First-principles data

Q: What does DFT-r2SCAN give for Y4InGe3 (Pmm2, No. 25)?
A: The interband ε2 (0.5 eV) is 28, the interband ε2 (0.75 eV) is 24, the interband ε2 (1 eV) is 20, the interband ε2 (1.25 eV) is 14, the interband ε2 (1.5 eV) is 10 and the interband ε2 (2 eV) is 13.

Q: What does DFT-r2SCAN give for Y2PdZn3 (Pmm2)?
A: The unscreened plasma energy of free electrons is 4.61 eV, the least unscreened plasma energy over polarisations is 4.23 eV, the lowest plasmon is 12.59 eV, the plasmonic quality −ε1/ε2 at 633 nm is 1.1, the sunlight absorbed by an opaque piece is 30 % and the daylight through a 10 nm film is 42 %.

Task: estimate the DFT-r2SCAN result for VP (I41md, No. 109).
Answer: shear modulus 119 GPa, Young's modulus 295 GPa, Poisson ratio 0.24, density 5.16 g/cm³, hydrostatic bulk modulus 185 GPa and universal anisotropy index 0.46
As measured, VP (NiAs type, P63/mmc) has a density of 4.7 g/cm³ (298 K).

Task: estimate the DFT-r2SCAN result for Li3P7 (P212121, No. 19).
Answer: bulk over shear modulus 2.03, longitudinal sound speed 4.68 km/s, transverse sound speed 2.55 km/s, mean sound speed 2.85 km/s, Debye temperature 314 K and minimum lattice thermal conductivity 0.75 W/(m K)